formula	symmetry	theory	result
Ag₂InGaTe₄	C2, monoclinic	SevenNet-l3i5 (machine-learned potential)	cell volume (16 atoms) 534.8 Å³
LaAuZn4	Cmcm	DFT (r2SCAN)	cell volume (24 atoms) 460.8 Å³; volume per atom 19.20 Å³
LiGa	Fd-3m, cubic	SevenNet-0 (machine-learned potential)	cell volume 246.3 Å³; number of formula units Z 8; volume per atom 15.40 Å³
Ag₂InNbO₅	P4mm, tetragonal	CHGNet 0.3.0 (machine-learned potential)	cell volume (9 atoms) 135.5 Å³; volume per atom 15.05 Å³
InGa₃AlN₅	R3m, rhombohedral	optPBE-vdW	cell volume (hexagonal axes, 30 atoms) 373.3 Å³
HfCd	P4/nmm	MACE-MPA-0 (machine-learned potential)	cell volume (4 atoms) 87.98 Å³
CaAg₅	F-43m, cubic	DFT (r2SCAN)	cell volume 477.5 Å³; number of formula units Z 4; volume per atom 19.89 Å³
HgZnSeTe	Pmm2, orthorhombic	PET-OMAD-S (machine-learned potential)	cell volume 112.8 Å³; number of formula units Z 1
LiAg₂SbS₄	I-4, tetragonal	SOGGA11	cell volume (16 atoms) 411.7 Å³
Mg₂HgZnS₄	R3m, rhombohedral	vdW-DF2	cell volume (hexagonal axes) 581.9 Å³; number of formula units Z 3; volume per atom 24.25 Å³
HfZr₆TiN₈	P2/m, monoclinic	DFT (r2SCAN)	cell volume 187.3 Å³; number of formula units Z 1
Ba₂CdB₂O₆	R-3m, rhombohedral	WC	cell volume (hexagonal axes) 442.1 Å³; number of formula units Z 3